Crystal; Space group; Theory; Result
YRuGa; P-62m; DFT-PBEsol; "unit-cell volume 161.8 Å³; number of atoms in the cell 9"
La4Ti3O8S4; C2; DFT (r2SCAN); unit-cell volume (Z = 4) 1227 Å³